Task: estimate the PBE result for Sn7Si (Cm).
Answer: cell volume V 556.3 Å³ and number of formula units Z 2

Q: What does r2SCAN give for K2LiMoO3F3 (R3)?
A: The cell volume V (hexagonal axes) is 450.9 Å³ and the number of atoms in the cell is 30.

Q: What does rVV10 give for carbon dioxide (Pnma)?
A: The cell volume V (Z = 4) is 168.5 Å³.

Q: What does PBEsol give for Na3Mg2NbO6 (C2/m)?
A: The cell volume V is 262.8 Å³ and the number of formula units Z is 2.

Q: What does MACE-MPA-0 (machine-learned potential) give for ordered In0.5Ga0.5Sb (P3m1)?
A: The cell volume V is 395.4 Å³ and the number of atoms in the cell is 12.

Task: estimate the r2SCAN result for ZrTaB4 (Immm).
Answer: cell volume V (Z = 2) 115.7 Å³ and volume per atom 9.640 Å³

Task: estimate the r2SCAN result for Pd8AlSi3 (Pm-3m).
Answer: cell volume V (12 atoms) 185.3 Å³

Q: What does PBEsol give for B2 LaHg?
A: The cell volume V (Z = 1) is 56.70 Å³.